At the r2SCAN+U shifted to the HSE06 gap level, HfMnSr$_2$O$_6$ [No. 225] shows a RI (long-wavelength limit) of 2.16, a high-frequency relative permittivity of 4.68, a 589 nm refractive index of 2.24, an Abbe coefficient of 20, an E$_{onset}$ (direct absorption, α = 1/μm) of 3.90 eV and a calculated absorption onset relative to the band gap of 0.44 eV.

According to r2SCAN shifted to the HSE06 gap, BePuO$_5$H [No. 15] has a RI (long-wavelength limit) of 2.13, a high-frequency relative permittivity of 4.54, a 589 nm refractive index of 2.26, a double refraction at long wavelengths of 0.337, a birefringence at 589 nm of 0.390 and an Abbe coefficient of 9.6.

At the r2SCAN+rVV10 shifted to the HSE06 gap level, InHgSeBr [No. 156] shows a RI (long-wavelength limit) of 2.55, a high-frequency relative permittivity of 6.52, a 589 nm refractive index of 2.83, a double refraction at long wavelengths of 0.257, a birefringence at 589 nm of 0.452 and an E$_{onset}$ (direct absorption, α = 1/μm) of 1.85 eV.

At the r2SCAN+rVV10 shifted to the HSE06 gap level, Rh$_2$ZnTe$_4$ [No. 227] shows a RI (long-wavelength limit) of 4.00, a high-frequency relative permittivity of 16.0, a 589 nm refractive index of 4.87, an E$_{onset}$ (direct absorption, α = 1/μm) of 1.14 eV, a calculated absorption onset relative to the band gap of 0.69 eV and an E$_{onset}$ (direct absorption, α = 10/μm) of 1.36 eV.

According to r2SCAN shifted to the HSE06 gap, Ca$_6$N$_3$Br$_2$F [No. 164] has a RI (long-wavelength limit) of 2.09, a high-frequency relative permittivity of 4.35, a 589 nm refractive index of 2.18, a double refraction at long wavelengths of 0.030, a birefringence at 589 nm of 0.030 and an Abbe coefficient of 15.

At the r2SCAN+rVV10 shifted to the HSE06 gap level, ScAgLa$_2$Se$_5$ [No. 36] shows a RI (long-wavelength limit) of 3.01, a high-frequency relative permittivity of 9.07, a 589 nm refractive index of 3.31, a double refraction at long wavelengths of 0.058, a birefringence at 589 nm of 0.205 and an E$_{onset}$ (direct absorption, α = 1/μm) of 1.26 eV.

At the r2SCAN shifted to the HSE06 gap + SOC level, TlCs [No. 70] shows a RI (long-wavelength limit) of 4.08, a high-frequency relative permittivity of 16.6, a 589 nm refractive index of 2.60, a double refraction at long wavelengths of 0.822, a birefringence at 589 nm of 0.537 and an E$_{onset}$ (direct absorption, α = 1/μm) of 0.51 eV.

According to r2SCAN+rVV10 shifted to the HSE06 gap, SmRb$_3$Cl$_6$ [No. 14] has a RI (long-wavelength limit) of 1.61, a high-frequency relative permittivity of 2.59, a 589 nm refractive index of 1.63, a double refraction at long wavelengths of 0.006, a birefringence at 589 nm of 0.006 and an Abbe coefficient of 45.

At the r2SCAN+U shifted to the HSE06 gap level, Fe$_2$Cs$_3$F$_9$ [No. 194] shows a RI (long-wavelength limit) of 1.53, a high-frequency relative permittivity of 2.34, a 589 nm refractive index of 1.54, a double refraction at long wavelengths of 0.014, a birefringence at 589 nm of 0.016 and an Abbe coefficient of 57.

According to r2SCAN+rVV10 shifted to the HSE06 gap, ZnF$_6$ [No. 2] has a RI (long-wavelength limit) of 1.59, a high-frequency relative permittivity of 2.52, a 589 nm refractive index of 1.63, a double refraction at long wavelengths of 0.600, a birefringence at 589 nm of 0.683 and an E$_{onset}$ (direct absorption, α = 1/μm) of 3.80 eV.

According to r2SCAN shifted to the HSE06 gap, ScNbO4 [Pnc2] has a RI (long-wavelength limit) of 2.17, a high-frequency relative permittivity of 4.70, a 589 nm refractive index of 2.23, a double refraction at long wavelengths of 0.135, a birefringence at 589 nm of 0.147 and an Abbe coefficient of 29.

According to r2SCAN+rVV10 shifted to the HSE06 gap, tin(IV) selenide [No. 166] has a RI (long-wavelength limit) of 2.91, a high-frequency relative permittivity of 8.49, a 589 nm refractive index of 3.28, a double refraction at long wavelengths of 0.186, a birefringence at 589 nm of 0.161 and an E$_{onset}$ (direct absorption, α = 1/μm) of 1.76 eV. When SnSe2 (CdI2 type, P-3m1) is measured, the size of the birefringence is 0.38 (single crystal, at 1000 nm). When SnSe2 (P-3m1) is measured, the refractive index is 3.26 (in the basal plane) and the electronic permittivity is 9.4 (along c, infrared reflectivity).